Sr2CoWO6 (strontium cobalt tungstate) (space group P21/c), (001) surface, terminated by half a layer of Sr, with O beneath; r2SCAN+U; surface energy σ 1.3 J m-2
thorium tantalum oxide Th2Ta2O9 (space group C2221); DFT-r2SCAN; ⟨q_Bader⟩(Th) 2.83 e; ⟨q_Bader⟩(Ta) 3.04 e; ⟨q_Bader⟩(O) -1.31 e
CeOF (cerium(III) oxyfluoride) (space group P4/nmm); r2SCAN+U; in-plane (ab) electron effective mass 11 m₀; conduction-band effective mass along c 19 m₀
scheelite-type SrMoO4 (space group I41/a), Na substituting for Sr, 1 in 8; DFT-PBEsol (remark: doubtful: the moment doesn't fit the electron count, so bands are partly filled on this k-mesh); total magnetic moment per cell 0.562 μB; largest single-site spin moment (m_max) 0.032 μB
Hf-V-Rh compound Hf2V3Rh (space group R-3m), neutral vacant vanadium site (Va_V), 24-atom host supercell; DFT-HSE06; density of states N(E) averaged over approximately E_F ± 0.4 eV 0.665 states/eV per atom
Pd-Au-Sn compound Pd12Au3Sn (space group P4/mmm); DFT-r2SCAN; average Bader volume per Pd atom 15.3 Å^3; average Bader volume per Au atom 17.3 Å^3; average Bader volume per Sn atom 15.0 Å^3
Ag7SbTe6 (space group R3); r2SCAN+rVV10; bulk elastic modulus 41 GPa
BiRhSe (space group P213), holes; HSE06 + SOC; thermopower at 600 K for a doping level of 1e+18 cm⁻³ 413 μV/K; thermopower at 600 K for a doping level of 1e+19 cm⁻³ 409 μV/K; thermopower at 600 K for a doping level of 1e+20 cm⁻³ 225 μV/K; thermopower at 600 K for a doping level of 1e+21 cm⁻³ 85 μV/K
manganese titanium oxide Mn2Ti2O7 (space group C2/m); r2SCAN+U shifted to the HSE06 gap; zero-frequency electronic refractive index 2.23; electronic dielectric constant 4.96; refractive index n (λ = 589 nm) 3.12; optical birefringence (λ → ∞) 0.447; double refraction for 589 nm light 2.259; photon energy at which the direct absorption coefficient reaches 1 μm⁻¹ 2.09 eV
Hf-Mn-Ir compound HfMnIr2 (space group P4/mmm); DFT-r2SCAN; elastic tensor component C11 308 GPa; elastic tensor component C12 135 GPa; elastic tensor component C13 195 GPa; elastic tensor component C33 336 GPa; elastic tensor component C44 127 GPa; elastic tensor component C66 146 GPa
Ti2Mo3Si4 (space group P21/c), (100) surface, 12.3 Å film; DFT-r2SCAN; average distance from each atom to its closest neighbor 2.466 Å; slab thickness d between the centres of the outermost atoms 11.36 Å; minimum distance between any two atoms 2.379 Å
CeMnAs2O8 (space group I-4m2); r2SCAN+U; MFA critical temperature T_c 7.2 K; Θ_CW -8.8 K; magnon energy bandwidth 0.83 meV; maximum spin-wave velocity 0.62 km s⁻¹; slowest spin-wave velocity v_sw 0.07 km s⁻¹